DFT results

Formula, Symmetry, Theory, Remark, Result
CdC6O4Cl2·3H2O, "C2/c, monoclinic", r2SCAN+SOC, "The undoped crystal's own electrons and holes change the coefficient by 10 μV/K or more up to 10¹⁸ per cm³ at 900 K, and the second set's often at heavier doping and lower temperature too. Those values hang on the gap, and on giving electrons and holes the same relaxation time. r2SCAN usually makes a gap too narrow. HSE06 gives these bands a gap of 2.11 eV; The holes are so heavy that they may hop rather than move in bands, which the calculation assumes", undoped thermopower at 900 K with ∇T along the direction of best electrical conduction 615 μV K⁻¹; zero-doping Seebeck coefficient at 900 K in the second most conductive principal direction -649 μV K⁻¹; intrinsic S at T = 900 K along the principal axis with the smallest σ 765 μV K⁻¹
gamma-dysprosium trihydride, -, r2SCAN+SOC, "The undoped crystal's own electrons and holes change the coefficient by 10 μV/K or more up to 10¹⁹ per cm³ at 300 K, up to 10¹⁹ at 600 K and up to 10²⁰ at 900 K, and the second set's often at heavier doping and lower temperature too. Those values hang on the gap, and on giving electrons and holes the same relaxation time. r2SCAN can close a real gap. In the DFT code and without spin-orbit coupling, HSE06 gives these bands a gap of 0.22 eV", undoped thermopower at 300 K with ∇T along a 2 μV K⁻¹; undoped thermopower at 600 K with ∇T along a 3 μV K⁻¹; undoped thermopower at 900 K with ∇T along a 4 μV K⁻¹; undoped c-axis Seebeck coefficient at 300 K 28 μV K⁻¹; undoped c-axis Seebeck coefficient at 600 K 31 μV K⁻¹; undoped c-axis Seebeck coefficient at 900 K 30 μV K⁻¹
Ba2LaS5Sn, "Cmc2_1, orthorhombic", r2SCAN+SOC, "The undoped crystal's own electrons and holes change the coefficient by 10 μV/K or more up to 10²¹ per cm³ at 300 K, up to 10²¹ at 600 K and up to 10²¹ at 900 K, and the second set's often at heavier doping and lower temperature too. Those values, of which some even have their sign reversed, hang on the overlap, and on giving electrons and holes the same relaxation time. r2SCAN can close a real gap. HSE06 gives these bands no gap", undoped thermopower at 300 K with ∇T along a 2 μV K⁻¹; undoped thermopower at 600 K with ∇T along a 4 μV K⁻¹; undoped thermopower at 900 K with ∇T along a 5 μV K⁻¹; intrinsic b-axis thermopower at 300 K 4 μV K⁻¹; intrinsic b-axis thermopower at 600 K 11 μV K⁻¹; intrinsic b-axis thermopower at 900 K -10 μV K⁻¹
Cu3SeTaTe3, "R3m, rhombohedral", r2SCAN+SOC, "The undoped crystal's own electrons and holes change the coefficient by 10 μV/K or more up to 10¹⁸ per cm³ at 900 K, and the second set's often at heavier doping and lower temperature too. Those values hang on the gap, and on giving electrons and holes the same relaxation time. r2SCAN usually makes a gap too narrow. HSE06 gives these bands a gap of 1.60 eV", undoped thermopower at 600 K with ∇T along a 456 μV K⁻¹; undoped thermopower at 900 K with ∇T along a 285 μV K⁻¹; undoped c-axis Seebeck coefficient at 600 K 246 μV K⁻¹; undoped c-axis Seebeck coefficient at 900 K 210 μV K⁻¹
FeRuP4, P2/m, HSE06+SOC, -, undoped Seebeck coefficient at 600 K 304 μV K⁻¹; undoped Seebeck coefficient at 900 K 161 μV K⁻¹
FeP4Si4, "P1, triclinic", r2SCAN+SOC, "The undoped crystal's own electrons and holes change the coefficient by 10 μV/K or more up to 10¹⁸ per cm³ at 900 K, and the second set's often at heavier doping and lower temperature too. Those values hang on the gap, and on giving electrons and holes the same relaxation time. r2SCAN usually makes a gap too narrow. HSE06 gives these bands a gap of 1.76 eV", undoped Seebeck coefficient at 600 K -670 μV K⁻¹; undoped Seebeck coefficient at 900 K -476 μV K⁻¹
CuPbTb, "P6_3mc, hexagonal", r2SCAN+SOC, "The undoped crystal's own electrons and holes change the coefficient by 10 μV/K or more up to 10²⁰ per cm³ at 300 K, up to 10²⁰ at 600 K and up to 10²¹ at 900 K, and the second set's often at heavier doping and lower temperature too. Those values, of which some even have their sign reversed, hang on the overlap, and on giving electrons and holes the same relaxation time. r2SCAN can close a real gap. In the DFT code and without spin-orbit coupling, HSE06 gives these bands no gap", undoped Seebeck coefficient at 300 K -16 μV K⁻¹; undoped Seebeck coefficient at 600 K -28 μV K⁻¹; undoped Seebeck coefficient at 900 K -34 μV K⁻¹
As4Ni4Ti2Zr, "Pm, monoclinic", r2SCAN+SOC, "The undoped crystal's own electrons and holes change the coefficient by 10 μV/K or more up to 10²¹ per cm³ at 300 K, up to 10²¹ at 600 K and up to 10²¹ at 900 K, and the second set's often at heavier doping and lower temperature too. Those values, of which some even have their sign reversed, hang on the overlap, and on giving electrons and holes the same relaxation time. r2SCAN can close a real gap. HSE06 gives these bands no gap", undoped thermopower at 300 K with ∇T along the direction of best electrical conduction 33 μV K⁻¹; undoped thermopower at 600 K with ∇T along the direction of best electrical conduction 46 μV K⁻¹; undoped thermopower at 900 K with ∇T along the direction of best electrical conduction 46 μV K⁻¹; zero-doping Seebeck coefficient at 300 K in the second most conductive principal direction -38 μV K⁻¹; zero-doping Seebeck coefficient at 600 K in the second most conductive principal direction -57 μV K⁻¹; zero-doping Seebeck coefficient at 900 K in the second most conductive principal direction -61 μV K⁻¹
C2NiSr, "Amm2, orthorhombic", HSE06+SOC, -, undoped c-axis Seebeck coefficient at 300 K 528 μV K⁻¹; undoped c-axis Seebeck coefficient at 600 K 348 μV K⁻¹; undoped c-axis Seebeck coefficient at 900 K 303 μV K⁻¹
MoS4Se4W3, "P-6m2, hexagonal", r2SCAN+SOC, "The undoped crystal's own electrons and holes change the coefficient by 10 μV/K or more up to 10¹⁹ per cm³ at 900 K, and the second set's often at heavier doping and lower temperature too. Those values hang on the gap, and on giving electrons and holes the same relaxation time. r2SCAN usually makes a gap too narrow. HSE06 gives these bands a gap of 0.95 eV", undoped Seebeck coefficient at 600 K -197 μV K⁻¹; undoped Seebeck coefficient at 900 K -159 μV K⁻¹
wurtzite-stannite Cu2HgGeS4, Pmn21, HSE06+SOC, -, undoped Seebeck coefficient at 900 K -479 μV K⁻¹
CTi2Tl MAX phase, -, r2SCAN+SOC, "The undoped crystal's own electrons and holes change the coefficient by 10 μV/K or more up to 10²¹ per cm³ at 300 K, up to 10²¹ at 600 K and up to 10²¹ at 900 K, and the second set's often at heavier doping and lower temperature too. Those values hang on the overlap, and on giving electrons and holes the same relaxation time. r2SCAN can close a real gap. HSE06 gives these bands no gap", undoped Seebeck coefficient at 300 K 10 μV K⁻¹; undoped Seebeck coefficient at 600 K 21 μV K⁻¹; undoped Seebeck coefficient at 900 K 29 μV K⁻¹
ruthenium(III) bromide (RuBr3), "Pmmn, orthorhombic", r2SCAN+SOC, "The undoped crystal's own electrons and holes change the coefficient by 10 μV/K or more up to 10²⁰ per cm³ at 300 K, up to 10²¹ at 600 K and up to 10²¹ at 900 K, and the second set's often at heavier doping and lower temperature too. Those values, of which some even have their sign reversed, hang on the gap, and on giving electrons and holes the same relaxation time. r2SCAN usually makes a gap too narrow. HSE06 gives these bands a gap of 1.11 eV; The holes are so heavy that they may hop rather than move in bands, which the calculation assumes", undoped thermopower at 300 K with ∇T along a -271 μV K⁻¹; undoped thermopower at 600 K with ∇T along a -170 μV K⁻¹; undoped thermopower at 900 K with ∇T along a -139 μV K⁻¹
CuGe2P3, "Cc, monoclinic", HSE06+SOC, -, undoped Seebeck coefficient at 300 K -68 μV K⁻¹; undoped Seebeck coefficient at 600 K -62 μV K⁻¹; undoped Seebeck coefficient at 900 K -53 μV K⁻¹
Ba2FN, "R-3m, rhombohedral", r2SCAN+SOC, "The undoped crystal's own electrons and holes change the coefficient by 10 μV/K or more up to 10¹⁹ per cm³ at 900 K, and the second set's often at heavier doping and lower temperature too. Those values, of which some even have their sign reversed, hang on the gap, and on giving electrons and holes the same relaxation time. r2SCAN usually makes a gap too narrow. HSE06 gives these bands a gap of 1.89 eV", undoped Seebeck coefficient at 900 K -615 μV K⁻¹
Ba3AlSb3, Cmce, HSE06+SOC, -, undoped thermopower at 600 K with ∇T along a -188 μV K⁻¹; undoped thermopower at 900 K with ∇T along a -114 μV K⁻¹; undoped c-axis Seebeck coefficient at 900 K -80 μV K⁻¹
BaAuTeF, P4/nmm, r2SCAN+SOC, "The undoped crystal's own electrons and holes change the coefficient by 10 μV/K or more up to 10¹⁸ per cm³ at 900 K, and the second set's often at heavier doping and lower temperature too. Those values hang on the gap, and on giving electrons and holes the same relaxation time. r2SCAN usually makes a gap too narrow. HSE06 gives these bands a gap of 1.33 eV", undoped Seebeck coefficient at 600 K -192 μV K⁻¹; undoped Seebeck coefficient at 900 K -133 μV K⁻¹
BaCuS3Sm, "Cmcm, orthorhombic", r2SCAN+SOC, -, undoped Seebeck coefficient at 900 K -453 μV K⁻¹
SmMgTl, P-62m, r2SCAN+SOC, "The undoped crystal's own electrons and holes change the coefficient by 10 μV/K or more up to 10²⁰ per cm³ at 300 K, up to 10²⁰ at 600 K and up to 10²¹ at 900 K, and the second set's often at heavier doping and lower temperature too. Those values, of which some even have their sign reversed, hang on the overlap, and on giving electrons and holes the same relaxation time. r2SCAN can close a real gap. In the DFT code and without spin-orbit coupling, HSE06 gives these bands no gap", undoped Seebeck coefficient at 300 K -40 μV K⁻¹; undoped Seebeck coefficient at 600 K -35 μV K⁻¹; undoped Seebeck coefficient at 900 K -22 μV K⁻¹
MgCd3Te4, P-43m, HSE06+SOC, -, undoped Seebeck coefficient at 900 K -609 μV K⁻¹
Ge2SSe, "Pmc2_1, orthorhombic", r2SCAN+SOC, "The undoped crystal's own electrons and holes change the coefficient by 10 μV/K or more up to 10¹⁸ per cm³ at 900 K, and the second set's often at heavier doping and lower temperature too. Those values hang on the gap, and on giving electrons and holes the same relaxation time. r2SCAN usually makes a gap too narrow. HSE06 gives these bands a gap of 1.51 eV", undoped Seebeck coefficient at 600 K -553 μV K⁻¹; undoped Seebeck coefficient at 900 K -369 μV K⁻¹
O12TeTl6, "R-3, rhombohedral", r2SCAN+SOC, "The undoped crystal's own electrons and holes change the coefficient by 10 μV/K or more up to 10²⁰ per cm³ at 300 K, up to 10²¹ at 600 K and up to 10²¹ at 900 K, and the second set's often at heavier doping and lower temperature too. Those values, of which some even have their sign reversed, hang on the gap, and on giving electrons and holes the same relaxation time. r2SCAN usually makes a gap too narrow. HSE06 gives these bands a gap of 0.81 eV; The holes are so heavy that they may hop rather than move in bands, which the calculation assumes", undoped thermopower at 300 K with ∇T along a -130 μV K⁻¹; undoped thermopower at 600 K with ∇T along a -102 μV K⁻¹; undoped thermopower at 900 K with ∇T along a -95 μV K⁻¹; undoped c-axis Seebeck coefficient at 300 K -120 μV K⁻¹; undoped c-axis Seebeck coefficient at 600 K -95 μV K⁻¹; undoped c-axis Seebeck coefficient at 900 K -90 μV K⁻¹
Au2BaSe2, "I4_1/amd, tetragonal", r2SCAN+SOC, -, undoped thermopower at 900 K with ∇T along a -84 μV K⁻¹; undoped c-axis Seebeck coefficient at 900 K -870 μV K⁻¹
BaMgP2Sr, "Cmc2_1, orthorhombic", r2SCAN+SOC, -, undoped Seebeck coefficient at 900 K -364 μV K⁻¹